DFT results

When monoclinic WO2 (010) (outermost layer O, subsurface O and W) is calculated with r²SCAN+U, the surface energy γ is 1.74 J/m².